First-principles data

rhombohedral ZnBaBO3 in R-3m; HSE06+D3; net magnetic moment: 0.0 μB per atom
orthorhombic Bi2O5B in Cmc21; r²SCAN; net magnetic moment: 0.0 μB per atom
monoclinic MoCa3O6 in P21/c; r²SCAN; net magnetic moment: 0.0 μB per atom
RbCdF3 in I4/mcm; r²SCAN; net magnetic moment: 0.0 μB per atom
AlTaO4 in Cmmm; r²SCAN; net magnetic moment: 0.0 μB per atom
rhombohedral Sc2B2S in R-3m; r²SCAN; net magnetic moment: 0.0 μB per atom
orthorhombic strontium tetraborate (SrB4O7) in Pmn21; r²SCAN+rVV10; net magnetic moment: 0.0 μB per atom
cubic lanthanum diiodide (LaI2) in F-43m; r²SCAN+rVV10 (remark: the magnetic order is undecided); net magnetic moment: 0.1 μB per atom
Hf2Ir2GeSe in P-4m2; r²SCAN+rVV10; net magnetic moment: 0.0 μB per atom
orthorhombic KHBr2 in Pnma; r²SCAN+rVV10; net magnetic moment: 0.0 μB per atom
Nb2RuH in I4/mcm; r²SCAN; net magnetic moment: 0.0 μB per atom
rhombohedral PdRhH2 in R-3m; r²SCAN; net magnetic moment: 0.1 μB per atom
cobalt (Co), (110) film, ~8 Å thick, outermost Co replaced by Ni; r²SCAN; net magnetic moment: 1.5 μB per atom
YOBr in Pmmn; r²SCAN+D3; net magnetic moment: 0.0 μB per atom
tetragonal CaRbSb in P4/nmm; HSE06; net magnetic moment: 0.0 μB per atom
tetragonal Sn2ZnLa in I4/mmm; r²SCAN; net magnetic moment: 0.0 μB per atom